DFT results

[r2SCAN, without spin-orbit coupling, averaged at 300 K, over all directions] In4GaN5 in P21: average effective mass of holes = 1.58 m0